Compound  Symmetry  Case  Functional  Remark  Result  measured
RbUO3Cl(100) surface  P21/m  top layer Rb, then O, from the bulk band edges  r2SCAN meta-GGA  -  surface ionization energy 5.82 eV  -
ZnO  R3m  N substituting for O (site 3 of 4), 25% N  r2SCAN meta-GGA  doubtful  lattice constant c 31.95 Å; mean distance from the doped site to its 4 nearest neighbours 1.962 Å; change in volume per atom -0.515 %  -
NiAs-type BeTe  P63/mmc  -  r2SCAN+rVV10  -  density 5.91 g/cm³; energy above competing phases 541 meV/atom; cohesive energy 3.12 eV/atom; states at Fermi level 0.12 per eV per atom  BeTe (F-43m): cohesive energy 661 kJ/mol, or 3.43 eV per atom (heats of formation); BeTe (zincblende, F-43m): density 5.09 g/cm³ (calculated (X-ray) density)
Ba5Y8Mn4O21  I4/m  Mn 2p XPS peak, reference: ferromagnetic MnP, in space group 62  r2SCAN meta-GGA  -  initial state part of the shift -1.58 eV  -
WCl4  C2/m  -  PBE+U  -  net magnetic moment 0.40 μB per atom  -
ZnMoN2  P63/mmc  -0.75% biaxial strain in the (10-10) plane  r2SCAN meta-GGA  -  lowest optical phonon at the zone centre (negative if imaginary) 76.62 cm⁻¹  -
RhPt2Au  R-3m  -  r2SCAN meta-GGA  -  sizes of spin moments (with spin-orbit coupling, Rh) 0.89 μB; sizes of spin moments (with spin-orbit coupling, Pt) 0.26 μB; net spin moment (with spin-orbit coupling) 1.37 μB per formula unit  -
TaPb2CGe2  I-4m2  -  SevenNet-0 (machine-learned potential)  -  lowest optical phonon at the zone centre (negative if imaginary) -53.69 cm⁻¹  -
rhodochrosite (manganese carbonate)  R-3c  ε_[0001] = +2%, uniaxial  r2SCAN meta-GGA  -  mean electron effective mass 1.42 electron masses  -
La2Pt4GaP3  P-4m2  -  r2SCAN meta-GGA  -  volume 18.2 Å³ per atom  -
NiPdTe(001) surface  P4/nmm  without spin polarization  r2SCAN+rVV10  -  work function 4.44 eV  -
LaSc4Al5  P4/mmm  -  r2SCAN meta-GGA  -  absorption of a small sphere in water (400 to 700 nm) 14 μm²/μm³; absorption of a small sphere in water (700 to 1350 nm) 3.8 μm²/μm³  -
Y2Cu3Al  P63/mmc  -  r2SCAN meta-GGA  -  field gradient Vzz (Al) 0.55 ×10²¹ V/m²; field gradient's asymmetry (Al) 0.00; quadrupole coupling size (Al) 1.95 MHz; highest NQR line (Al) 0.585 MHz  -
Cu2GaBSe4  I-4  -  r2SCAN meta-GGA  -  strongest infrared line 532 cm-1; strongest infrared line's intensity 682 km/mol; total infrared intensity 1575 km/mol; highest polar longitudinal frequency 543 cm-1  -
CO2  P42/mnm  at 0.5 GPa  PET-MAD-S 1.6+D3(BJ) (machine-learned potential)  -  lowest optical phonon at the zone centre (negative if imaginary) 108.1 cm⁻¹  -
Na4Bi2O  P2/m  wavelength: 633, thickness: 10  r2SCAN meta-GGA  -  least plasma energy over polarisations 0.02 eV; ratio of the second-greatest to the greatest of the three principal plasma energies 0.73; width of the clear window above the lowest plasmon 0.48 eV; reflectance at 633 nm 62 %; plasmonic quality −ε1/ε2 at 633 nm 2.24; lightness L* 83  -